First-principles data

| compound | symmetry | functional | result |
|---|---|---|---|
| Zn2SeTe | P3m1 | r2SCAN | volume of the unit cell 307.6 Å³; number of formula units Z 3 |
| BeGeF$_{4}$ | #146 | HSE06+D3 | unit-cell volume (hexagonal axes) 306.0 Å³; number of atoms in the cell 18 |
| LiZnSb | F-43m | r2SCAN | cell volume V 255.4 Å³; number of formula units Z 4; volume per atom 21.28 Å³ |
| Y$_{2}$SeS$_{2}$ | #12 | r2SCAN | unit cell volume (20 atoms) 538.8 Å³ |
| Li$_{4}$Sr$_{3}$Sb$_{4}$ | #71 | r2SCAN+rVV10 | cell volume V (Z = 2) 567.6 Å³ |
| NiIr5Ga4 | P4/mmm | r2SCAN | unit cell volume (Z = 1) 135.9 Å³ |
| CsAgF$_{5}$ | #12 | PET-MAD-S 1.6 (machine-learned potential) | unit cell volume (Z = 2) 246.0 Å³ |
| ZrTiSi$_{2}$ | #31 | SevenNet-l3i5 (machine-learned potential) | volume of the unit cell 131.8 Å³; number of formula units Z 2 |
| W2S3Se | Pm | PBE+D3(BJ) | volume of the unit cell (12 atoms) 216.0 Å³ |
| LiBaB9O15 | R-3c | vdW-DF-cx | unit cell volume (hexagonal axes, Z = 6) 1805 Å³; volume per atom 11.57 Å³ |
| YInGeSiO$_{7}$ | #1 | SevenNet-0 (machine-learned potential) | volume of the unit cell (11 atoms) 147.2 Å³ |
| LaZnAl$_{2}$Si | #42 | vdW-DF2 | volume of the unit cell (Z = 4) 419.5 Å³ |
| BaTe | #221 | r2SCAN | volume of the conventional unit cell (Z = 1) 76.42 Å³ |
| Ta$_{2}$IrAl$_{3}$ | #194 | HSE06 | unit-cell volume 182.5 Å³; number of formula units Z 2 |
| Sr$_{4}$CrTaO$_{8}$ | #65 | PBE+U | volume of the unit cell (Z = 2) 402.1 Å³ |
| zinc-blende ZnS | #216 | PBE | unit cell volume 161.2 Å³; number of atoms in the cell 8; volume per atom 20.15 Å³ |